With DFT-r2SCAN, we obtain for the sulfur interstitial (S_i) in orthorhombic ScTi2N (Cmmm, No. 65) a binding energy of one added S atom of 1.55 eV, a volume that one added S atom takes up of 18.1 Å³ and a change of the cell's net moment with one S atom added of 0.00 μB.